Calculations on La6Co2Pd in P-31m with DFT-PBEsol yield a conventional cell volume (9 atoms) of 271.8 Å³.
With r²SCAN+rVV10, we obtain for Mg12Zn2AlMoTe16 in I-42m a conventional cell volume (Z = 2) of 2081 Å³.
With DFT-PBEsol, we obtain for GaAlAsBi in R3m a conventional cell volume (hexagonal axes) of 650.8 Å³ and a number of atoms in the cell of 24.
With DFT-PBE, we obtain for disodium disulfide in P6₃/mmc a conventional cell volume (4 atoms) of 112.5 Å³.
Calculations on corundum-type chromium sesquioxide with DFT-PBEsol yield a conventional cell volume (hexagonal axes, Z = 6) of 278.7 Å³.
With DFT (r2SCAN), we obtain for Mg₂Nb₃F₁₅ in P2/m a conventional cell volume of 333.8 Å³ and a number of atoms in the cell of 20.
With DFT (r2SCAN), we obtain for FeIr₂ in P-3m1 a conventional cell volume (Z = 1) of 40.80 Å³.
With PET-OMAD-S+D3(BJ) (machine-learned potential), we obtain for BaSr₂Sn₃O₉ in P4/mmm a conventional cell volume (Z = 1) of 200.1 Å³.
With PET-OMat-S (machine-learned potential), we obtain for Nb2InC MAX phase in P63/mmc a conventional cell volume of 128.9 Å³ and a number of atoms in the cell of 8.
Calculations on ordered Mg₀.₅Zn₀.₅Se in R3m with PBE+D3 yield a conventional cell volume (hexagonal axes) of 297.9 Å³ and a number of atoms in the cell of 12.
Calculations on SrLaAlTiO₆ in R3 with hybrid DFT (HSE06) yield a conventional cell volume (hexagonal axes, 30 atoms) of 338.7 Å³.
With r²SCAN+rVV10, we obtain for AlCrO₃ in R-3 a conventional cell volume (hexagonal axes, Z = 6) of 270.9 Å³.